First-principles data

At the MACE-MPA-0 (machine-learned potential) level, tetragonal Na2TiWN4 (I-4, no. 82) shows a cell volume of 240.5 Å³ and a number of formula units Z of 2.